Computed values

| formula | symmetry | case | functional | result |
|---|---|---|---|---|
| RuAsP | Pmn2_1 | 99Ru Mössbauer effect | r²SCAN | Ru isomer shift δ (vs. Ru metal) -0.32 mm/s; Mössbauer quadrupole coupling of ruthenium 1.20 mm/s; EFG Vzz (Ru) 15.5 ×10²¹ V/m²; asymmetry parameter of the electric field gradient at Ru 0.85 |
| Y2CoRuZn | Imm2 | 99Ru Mössbauer spectrum | r²SCAN | Ru isomer shift δ (vs. Ru metal) 0.07 mm/s; Mössbauer quadrupole coupling of ruthenium 0.63 mm/s; EFG Vzz (Ru) 8.18 ×10²¹ V/m²; asymmetry parameter of the electric field gradient at Ru 0.48 |
| CuRuTaO6 | Pc | 99Ru Mössbauer effect | r²SCAN | Ru isomer shift δ (vs. Ru metal) 0.00 mm/s; Mössbauer quadrupole coupling of ruthenium -0.33 mm/s; EFG Vzz (Ru) -4.21 ×10²¹ V/m²; asymmetry parameter of the electric field gradient at Ru 0.64 |
| YMnRuP2 | I-4m2 | 99Ru Mössbauer effect | r²SCAN | Ru isomer shift δ (vs. Ru metal) -0.46 mm/s; Mössbauer quadrupole coupling of ruthenium 0.28 mm/s; EFG Vzz (Ru) 3.63 ×10²¹ V/m²; asymmetry parameter of the electric field gradient at Ru 0.11 |
| TaVCrRu | F-43m | 99Ru Mössbauer effect | r²SCAN | Ru isomer shift δ (vs. Ru metal) 0.21 mm/s; Mössbauer quadrupole coupling of ruthenium 0.00 mm/s |
| Sc4MgRu | P4/mmm | 99Ru Mössbauer effect | r²SCAN | Ru isomer shift δ (vs. Ru metal) -0.07 mm/s; Mössbauer quadrupole coupling of ruthenium 0.18 mm/s; EFG Vzz (Ru) 2.30 ×10²¹ V/m²; asymmetry parameter of the electric field gradient at Ru 0.00 |